ZnNiMoO(PO4)2 [Pnma] | HSE06 | calculated band gap: 2.01 eV
Na2P3 [Fmmm] | r2SCAN | calculated band gap: 0.48 eV
ScZrCuZn [P4mm] | PBEsol+SOC | calculated band gap: 0.00 eV
Ca3FeRhO6 [R-3c] | r2SCAN | calculated band gap: 1.32 eV
MgZn4Se2Te3 [R3m] | HSE06 | calculated band gap: 1.68 eV
Ta2O5 [Cm] | HSE06 | calculated band gap: 4.67 eV; vs experimental value: Ta2O5 (phase not stated): band gap 3.9 eV
Ca3Ag2Au4 [C2/m] | r2SCAN | calculated band gap: 0.00 eV
PbCd2SeTe2 [Cm] | HSE06 | calculated band gap: 1.77 eV